{"formula": "Sc₆FeIn₂", "sg": "P-62m, no. 189", "xc": "r²SCAN", "volume [Å³ per atom]": 22.5}
{"formula": "PdAu", "sg": "Fd-3m", "xc": "GGA-PBEsol", "volume [Å³ per atom]": 15.7}
{"formula": "C₁₃H₁₃BrO₄S", "sg": "P-1, no. 2", "xc": "HSE", "theoretical band gap [eV]": 4.39}
{"formula": "ZrTi₃As₄", "sg": "P3m1, no. 156", "xc": "r²SCAN", "unscreened plasma energy of free electrons [eV]": 2.53, "least unscreened plasma energy over polarisations [eV]": 1.92, "lowest plasmon [eV]": 19.47, "sunlight absorbed by an opaque piece [%]": 47, "daylight through a 10 nm film [%]": 31, "width of hyperbolic range [eV]": 0.00}
{"formula": "ScNb₂Pd₉", "sg": "P4/mmm, no. 123", "xc": "r²SCAN", "mean Bader basin volume (Sc) [Å³]": 9.9, "mean Bader basin volume (Nb) [Å³]": 13.0, "mean Bader basin volume (Pd) [Å³]": 16.6}
{"formula": "amorphous Ge40Te36Se24", "xc": "r2SCAN+rVV10", "remark": "a learned potential made the glass; its conductivities tend to be high", "Cahill-Pohl minimum thermal conductivity at 300 K [W/(m K)]": 0.29, "Cahill-Pohl minimum thermal conductivity at high temperature [W/(m K)]": 0.30, "longitudinal speed of sound [km/s]": 2.49, "transverse speed of sound [km/s]": 1.37}
{"formula": "anorpiment (As2S3)", "sg": "P-1", "case": "at 300 K", "xc": "r2SCAN+rVV10", "lattice thermal conductivity [W/(m K)]": 1.4, "isotopically pure lattice thermal conductivity [W/(m K)]": 1.5, "lattice thermal conductivity in 100 nm grains [W/(m K)]": 1.2, "lattice thermal diffusivity [mm²/s]": 0.96, "isochoric heat capacity [MJ/(m³ K)]": 1.51, "heat capacity weighted anharmonic linewidth percent of frequency": 1.6, "measured": "As2S3 (amorphous): thermal conductivity = 0.163 W/(m K) (283 K)"}
{"formula": "Ho₂NiAs₂", "sg": "P6₃/mmc, no. 194", "xc": "r²SCAN", "resistivity rise at 300 K [% per K]": 0.35, "resistivity at 77 K [μΩ cm]": 13, "resistivity of 8nm wire along best of three axes at 300 K [μΩ cm]": 100, "current weighted mean free path at 300 K [nm]": 8.0, "Drude lifetime at 300 K [fs]": 17, "electronic thermal conductivity by Wiedemann Franz at 300 K [W/(m K)]": 11}